{"formula": "ordered MoSe₁.₅S₀.₅", "sg": "P-6m2", "xc": "r2SCAN+SOC", "remark": "The undoped crystal's own electrons and holes change the coefficient by 10 μV/K or more up to 10¹⁹ per cm³ at 600 K and up to 10¹⁹ at 900 K, and the second set's often at heavier doping and lower temperature too. Those values, of which some even have their sign reversed, hang on the gap, and on giving electrons and holes the same relaxation time. r2SCAN usually makes a gap too narrow", "intrinsic conductivity per unit relaxation time (σ/τ) at T = 300 K [×10¹⁸ per Ω m s]": 0.00058, "intrinsic conductivity per unit relaxation time (σ/τ) at T = 600 K [×10¹⁸ per Ω m s]": 0.078, "intrinsic conductivity per unit relaxation time (σ/τ) at T = 900 K [×10¹⁸ per Ω m s]": 0.51}
{"formula": "tetragonal TiZn₂O₄", "case": "Cl on the O site, crystallographic site 8d, x/a = 0.02, y/b = 0.26, z/c = 0.25", "xc": "HSE06", "remark": "further charges may be stable", "(0/+) defect level above the top of the valence band [eV]": 3.61, "(0/+) defect level below the bottom of the conduction band [eV]": 0.55}